Computed values

Task: estimate the r2SCAN result for Ti2Fe2Co2InGa [P-4m2].
Answer: mean Fe spin magnetic moment including the spin polarization it induces 1.49 μB and mean Co spin magnetic moment including the spin polarization it induces 0.75 μB

Q: What does r²SCAN+U give for Li3FeIrO5 [P-1]?
A: The mean Fe spin magnetic moment including the spin polarization it induces is 5 μB.